Calculations on a (1 1 0) slab of monoclinic ZnLiRbO2 (space group No. 12) (12.7 Å slab) with PBEsol yield a surface electron affinity χ of 1.66 eV.
With r2SCAN, we obtain for orthorhombic GaAgLa3 (space group No. 63) a J_s of 0.12 T and a Fermi-level spin polarization of 15 %.
Calculations on n-type carriers in cubic Ca6GeO8 (space group No. 225) with HSE06 + SOC yield a Seebeck coefficient (1e+18 cm⁻³ doping, 300 K) of -382 μV K⁻¹, a Seebeck coefficient (1e+19 cm⁻³ doping, 300 K) of -193 μV K⁻¹ and a Seebeck coefficient (1e+20 cm⁻³ doping, 300 K) of -59 μV K⁻¹.
With r2SCAN, we obtain for wurtzite-stannite HgCu2SiSe4 a V_zz at the Cu nucleus of 1.14 ×10²¹ V/m², a η_Q(Cu) of 0.77, a Cu quadrupolar coupling constant C_Q (absolute value) of 6.04 MHz, a highest NQR transition frequency for Cu of 3.31 MHz and a V_zz at the Si nucleus of 0.22 ×10²¹ V/m².
With r2SCAN+rVV10, we obtain for monoclinic PuNa2Te3 (space group No. 12) a ΔE_hull of 32 meV atom⁻¹, a cohesive energy of 3.41 eV atom⁻¹, a ρ of 5.87 g/cm3 and a formation energy per atom including spin-orbit coupling of -1.169 eV atom⁻¹.
With HSE06, we obtain for monoclinic NpCaLi2Se4 (space group No. 10) a calculated smallest direct gap of 2.16 eV.
With r2SCAN shifted to the HSE06 gap + SOC, we obtain for orthorhombic InBi3S6 (space group No. 36) a n_a(589 nm) of 4.64, a refractive index n along [010] at λ = 589 nm of 4.63 and a RI at 589 nm (along c) of 4.50.
With r2SCAN+rVV10, we obtain for Hg3HfS2Cl6 (space group P21/c) a minimum mercury–sulfur bond distance d_min of 2.39 angstrom and a minimum hafnium–chlorine bond distance d_min of 2.45 angstrom.
With r2SCAN+rVV10, we obtain for ZrS2 (space group I4/m) an E_form of -1.73 eV atom⁻¹. In experiments on ZrS2 (α, P-3m1), the formation enthalpy is -577.39 kJ/mol (298 K).
Calculations on tetragonal Ta2LaGe2 (space group No. 139) with r2SCAN yield a N(E_F) with SOC of 0.33 per eV per atom.
Calculations on rhombohedral Ni8ScCa3 (space group No. 160) with r2SCAN + SOC yield a magnetic anisotropy energy (MAE) of -0.0005 meV per magnetic atom and a spin contribution to the magnetization of 0.09 T.
With Boltzmann equation in r2SCAN, we obtain for Lu3ScO6 (space group R-3) an off-diagonal share of the lattice thermal conductivity at 300 K from r2SCAN Boltzmann transport of 2.82 %, a ratio of maximum to minimum directional lattice thermal conductivity at 300 K from the Boltzmann transport equation with the r2SCAN functional of 1.14, a 300 K lattice thermal conductivity (LTC) in the lowest-κ direction from r2SCAN Boltzmann transport calculations of 11.92 W/mK, a mean phonon Γ/ω at 300 K (r2SCAN BTE) of 1.42 %, a κ_l,avg (300 K, phonon BTE, r2SCAN) of 13.03 W/mK and an average lattice thermal conductivity at 300 K for a grain size of 20 nm (r2SCAN) of 2.95 W/mK.
With r2SCAN+U+rVV10, we obtain for monoclinic MnBa2Br6 (space group No. 14) a density-of-states mass of conduction electrons of 2.3 mₑ, an effective density of states for electrons at T = 300 K of 8.5e+19 cm⁻³, a spacing of the two lowest conduction bands in the spin channel of the CBM of 0.19 eV, an effective mass of a hole (m*_h) of 40 mₑ, a valence-band density-of-states effective mass of 16 mₑ and an effective density of states in the valence band at 300 K of 1.6e+21 cm⁻³.
Calculations on monoclinic CrYLaN4 (space group No. 11) with r2SCAN yield an E_form of -1.32 eV atom⁻¹.
Calculations on monoclinic Se2O5 (space group No. 14) with HSE06 yield a calculated smallest direct gap of 4.68 eV and a calculated SOC-corrected band gap of 4.67 eV.
With r2SCAN + SOC, we obtain for monoclinic Ir3RuCo (space group No. 12) an orbital magnetic moment of ruthenium with spins along the b axis of -0.003 Bohr magnetons.
With r2SCAN, we obtain for Rb3Y3NpO8 (space group R-3m) an E_form of -3.07 eV atom⁻¹.
Calculations on orthorhombic ZnCaSi (space group No. 74) with optB88-vdW yield a DOS within ~0.2 eV of E_F of 0.329 states/eV per atom.
Calculations on orthorhombic PdMo5Ta6 (space group No. 71) with r2SCAN yield a Ta 5d contribution to N(E_F) in states per eV per Ta atom of 0.29, a Mo 4d contribution to N(E_F) in states per eV per Mo atom of 0.50 and a Pd 4d contribution to N(E_F) in states per eV per Pd atom of 0.20.
With r2SCAN+rVV10, we obtain for MoSe2 (space group P-6m2) (remark: has imaginary modes) a min. phonon freq. (imag. as negative) of -10 cm-1 and a phonon cut-off frequency ν_max of 355 cm-1.
Calculations on VMn2Pd5 (space group Pbam) with r2SCAN yield a DOS at the Fermi level of 0.65 per eV per atom.
Calculations on Zr on Lu's site in Lu2ZrO5 (space group Cmcm) with r2SCAN with HSE06 band edges (remark: further charges may be stable) yield a zero-phonon energy for hole capture at a centre of charge 0 of 5.00 eV, a relaxation energy for hole capture in charge state 0 of 1.10 eV, an average phonon energy for hole capture in charge state 0 of 71 meV, a lower bound to the Huang-Rhys S factor for hole capture at a centre in charge state 0 of 15.5, a classical hole capture barrier (q = 0) of 3.47 eV and a PL band maximum ħω_max for radiative capture of a VBM hole in charge state 0 of 3.90 eV.
Calculations on a (1 0 0) slab of tetragonal SnGe4Si (space group No. 119) (H-terminated 6.1 Å slab) with MS1 (remark: doubtful: it includes the strain energy of another functional's geometry) yield a surface formation energy with respect to the bulk and H2 molecules of 0.164 J/m2.
Calculations on a Cl_S center in monoclinic Mg6SeS5 (space group No. 12) (4g site at (0, 0.33, 0)) with HSE06 yield an E(+/0) - E_VBM of 3.52 eV and an E_CBM - E(+/0) of 0.02 eV.
With r2SCAN, we obtain for BiVO4 (space group Ama2) a bulk modulus of 54 GPa. In the lab, BiVO4 (C2/c) shows a bulk modulus of 150 GPa.
With r2SCAN, we obtain for tetragonal AuPd2Mo (space group No. 123) a spectral position of the reflectivity minimum of 580 nm and a reflectivity at the dip wavelength of 55 %.
With r2SCAN, we obtain for monoclinic CuRhLa2 (space group No. 11) an imaginary part of the interband dielectric function at 3 eV of 15 and an imaginary part of the interband dielectric function at 5 eV of 7.5.
With PBEsol, we obtain for rhombohedral HfSrN2 (space group No. 166) (lattice parameters set to CaHfN2 values) (remark: without LO-TO splitting) a top zone-centre optical mode of 663 cm-1.
Calculations on tetragonal CsBrO4 (space group No. 141) with r2SCAN shifted to the HSE06 gap yield a direct-transition absorption onset at α = 1 × 10⁴ cm⁻¹ of 6.30 eV, a calculated absorption onset energy minus bandgap of 0.70 eV, a direct-transition absorption onset at α = 10 × 10⁴ cm⁻¹ of 6.99 eV, an optical absorption coefficient for vertical transitions at a wavelength of 589 nm of 0.00 per μm and an ideal solar cell efficiency for a 0.5 μm thick absorber with direct absorption only of 0.0 %.
With r2SCAN, we obtain for hexagonal InKO2 (space group No. 194) (biaxially strained by +1% in the (11-20) plane) a static dielectric constant κ of 9.9.
Calculations on cubic CSe2 (space group No. 205) (under 1 GPa pressure) with rVV10 yield an atomic volume of 26.7 Å^3/atom.
Calculations on hexagonal Ir3Zr7 (space group No. 186) with r2SCAN yield an intraband plasma frequency of 1.73 eV, a square root of the mean-square Fermi velocity of 1.70 ×10⁵ m/s, a resistivity–mean free path product (ρλ) of 29.4 ×10⁻¹⁶ Ω m², a min. plasma freq. of 1.67 eV, an ω_p,max of 1.76 eV and a product of bulk resistivity and mean free path (ρ_0λ) along the optimal axis of 29.3 ×10⁻¹⁶ Ω m².